Calculated properties

## CdInSbSe [R3m]
DFT-r2SCAN results
conventional cell volume (hexagonal axes): 386.7 Å³
number of atoms in the cell: 12
volume per atom: 32.23 Å³

## SiF4 [I-43m]
r2SCAN+D4 results
volume of the conventional unit cell (Z = 2): 147.7 Å³

## CdZn3TeSe3 [Pm]
DFT-HSE06 results
unit cell volume: 207.4 Å³
number of atoms in the cell: 8
volume per atom: 25.93 Å³

## potassium sodium lithium antimonide KNa2Li6Sb3 [Immm]
DFT-r2SCAN results
conventional cell volume (Z = 2): 504.0 Å³

## ZnSbO2Cl [Cmcm]
r2SCAN+D4 results
unit cell volume: 426.4 Å³
number of formula units Z: 4

## Os [P63/mmc]
SevenNet-l3i5 (machine-learned potential) results
volume of the unit cell (2 atoms): 28.71 Å³

## In10Sn4Bi intermetallic [I4/m]
DFT-r2SCAN results
unit cell volume (Z = 2): 936.1 Å³
volume per atom: 31.20 Å³

## ZnTe [P6422]
DFT-r2SCAN results
volume of the conventional unit cell (6 atoms): 155.5 Å³
volume per atom: 25.92 Å³

## GeNBr [Pca21]
DFT-r2SCAN results
cell volume (12 atoms): 260.9 Å³
volume per atom: 21.74 Å³

## InAl3P2Bi2 [Cmm2]
DFT-r2SCAN results
unit cell volume: 432.9 Å³
number of atoms in the cell: 16
volume per atom: 27.06 Å³

## Sr2TiNbO6 [P4/mmm]
WC results
unit-cell volume (Z = 1): 124.8 Å³
volume per atom: 12.48 Å³

## calcium iridium phosphide CaIrP [Pnma]
DFT-r2SCAN results
volume of the conventional unit cell (Z = 4): 204.8 Å³

## Pb2ZrSnO6 [P4/mmm]
DFT-r2SCAN results
unit cell volume (10 atoms): 140.1 Å³

## cesium lithium oxide CsLiO [Cmce]
r2SCAN+rVV10 results
unit cell volume: 463.9 Å³
number of formula units Z: 8

## IrSn4 intermetallic [Ccce]
DFT-PBEsol results
volume of the unit cell (Z = 4): 455.1 Å³

## CaSn7(SCN)8F8 [Cm]
r2SCAN+rVV10 results
unit-cell volume: 1526 Å³
number of formula units Z: 2